* Ba2GeSe2Te2 in P21/m, no. 11, gap: G0W0, wavelength: 480, thickness: 500: DFT-r2SCAN calculated E_P at the smallest direct gap 0.39 eV